Computed values

According to HSE06 with spin–orbit coupling, electrons in Y6WO12 [R-3] (remark: The electrons are so heavy that they may hop rather than move in bands, which the calculation assumes) has a Seebeck coefficient at 300 K (doping 1e+18 per cm³) of -746 μV/K, a Seebeck coefficient at 300 K (doping 1e+19 per cm³) of -548 μV/K, a Seebeck coefficient at 300 K (doping 1e+20 per cm³) of -348 μV/K and a Seebeck coefficient at 300 K (doping 1e+21 per cm³) of -141 μV/K.